Computed values

| Compound | Space group | Method | Net magnetic moment [μB/formula unit] |
|---|---|---|---|
| Hf₂₁TlSb₁₃N₁₅ | R3, no. 146 | DFT-r2SCAN | 0.00 |
| Cr₂BiNa₃S₆ | C2/m, no. 12 | DFT-r2SCAN | 6.0 |